r2SCAN meta-GGA run on ordered Ba0.25Sr0.75O (space group Pm-3m) finished: vib. entropy (50 K) = 5.2 J/(mol K), vib. entropy (100 K) = 19.0 J/(mol K), vib. entropy (200 K) = 43.4 J/(mol K), vib. entropy (298 K) = 60.8 J/(mol K), vib. entropy (600 K) = 94.0 J/(mol K), vib. entropy (1000 K) = 119.2 J/(mol K)
r2SCAN meta-GGA run on beta-iron tetraphosphide (FeP4) (space group C2/c) finished: vib. entropy (50 K) = 1.5 J/(mol K), vib. entropy (100 K) = 12.0 J/(mol K), vib. entropy (200 K) = 49.0 J/(mol K), vib. entropy (298 K) = 84.5 J/(mol K), vib. entropy (600 K) = 161.5 J/(mol K), vib. entropy (1000 K) = 222.5 J/(mol K)
r2SCAN meta-GGA run on MnCuGeS4 (space group Imma) finished: vib. entropy (50 K) = 15.4 J/(mol K), vib. entropy (100 K) = 58.1 J/(mol K), vib. entropy (200 K) = 140.7 J/(mol K), vib. entropy (298 K) = 200.9 J/(mol K), vib. entropy (600 K) = 317.1 J/(mol K), vib. entropy (1000 K) = 404.6 J/(mol K)
r2SCAN meta-GGA run on NbCrN (space group P4/nmm) finished: vib. entropy (50 K) = 1.5 J/(mol K), vib. entropy (100 K) = 11.1 J/(mol K), vib. entropy (200 K) = 36.3 J/(mol K), vib. entropy (298 K) = 57.6 J/(mol K), vib. entropy (600 K) = 103.5 J/(mol K), vib. entropy (1000 K) = 140.1 J/(mol K)
r2SCAN meta-GGA run on Lu4Zr3O12 (space group P1) finished: vib. entropy (50 K) = 28 J/(mol K), vib. entropy (100 K) = 99 J/(mol K), vib. entropy (200 K) = 255 J/(mol K), vib. entropy (298 K) = 390 J/(mol K), vib. entropy (600 K) = 678 J/(mol K), vib. entropy (1000 K) = 910 J/(mol K)
r2SCAN meta-GGA run on Gd3La13O24 (space group C2) finished: vib. entropy (50 K) = 80 J/(mol K), vib. entropy (100 K) = 276 J/(mol K), vib. entropy (200 K) = 684 J/(mol K), vib. entropy (298 K) = 1008 J/(mol K), vib. entropy (600 K) = 1648 J/(mol K), vib. entropy (1000 K) = 2144 J/(mol K)
r2SCAN+U run on Ba3Mo2O8 (space group C2) finished: vib. entropy (50 K) = 53 J/(mol K), vib. entropy (100 K) = 140 J/(mol K), vib. entropy (200 K) = 278 J/(mol K), vib. entropy (298 K) = 378 J/(mol K), vib. entropy (600 K) = 578 J/(mol K), vib. entropy (1000 K) = 738 J/(mol K)
r2SCAN+rVV10 run on Ag2Ga2TeSe3 (space group C2) finished: vib. entropy (50 K) = 67.2 J/(mol K), vib. entropy (100 K) = 146.4 J/(mol K), vib. entropy (200 K) = 260.8 J/(mol K), vib. entropy (298 K) = 335.2 J/(mol K), vib. entropy (600 K) = 472.0 J/(mol K), vib. entropy (1000 K) = 572.8 J/(mol K)
r2SCAN meta-GGA run on PtYSr2O6 (space group P21/c) finished: vib. entropy (50 K) = 19 J/(mol K), vib. entropy (100 K) = 67 J/(mol K), vib. entropy (200 K) = 162 J/(mol K), vib. entropy (298 K) = 237 J/(mol K), vib. entropy (600 K) = 393 J/(mol K), vib. entropy (1000 K) = 516 J/(mol K)
r2SCAN meta-GGA run on chalcopyrite cadmium silicon arsenide (CdSiAs2) (space group I-42d) finished: vib. entropy (50 K) = 18.8 J/(mol K), vib. entropy (100 K) = 48.8 J/(mol K), vib. entropy (200 K) = 98.0 J/(mol K), vib. entropy (298 K) = 132.4 J/(mol K), vib. entropy (600 K) = 198.8 J/(mol K), vib. entropy (1000 K) = 248.8 J/(mol K); vs experiment: standard entropy = 150.8 J/(mol K)
r2SCAN meta-GGA run on Al2GaAs3 (space group Cc) finished: vib. entropy (50 K) = 15.6 J/(mol K), vib. entropy (100 K) = 52.2 J/(mol K), vib. entropy (200 K) = 120.0 J/(mol K), vib. entropy (298 K) = 171.0 J/(mol K), vib. entropy (600 K) = 269.4 J/(mol K), vib. entropy (1000 K) = 344.4 J/(mol K)
r2SCAN meta-GGA run on Ga2CuAsSe2 (space group I-4m2) finished: vib. entropy (50 K) = 25.8 J/(mol K), vib. entropy (100 K) = 74.4 J/(mol K), vib. entropy (200 K) = 154.8 J/(mol K), vib. entropy (298 K) = 209.4 J/(mol K), vib. entropy (600 K) = 310.8 J/(mol K), vib. entropy (1000 K) = 386.4 J/(mol K)